Simulation summary

We ran r2SCAN on BiAg2Mg2 [P4/mbm] and found that its unit-cell volume (10 atoms) is 211.5 Å³.
We ran r2SCAN+rVV10 on rock salt CsF and found that its unit-cell volume (Z = 4) is 210.6 Å³ and its volume per atom is 26.32 Å³.
When CdMgLi2As2 [P-4m2] is calculated with HSE06, the unit-cell volume is 120.3 Å³, the number of formula units Z is 1 and the volume per atom is 20.05 Å³.
We ran r2SCANh on Os2RbO6 [Fd-3m] and found that its unit-cell volume (Z = 8) is 1026 Å³.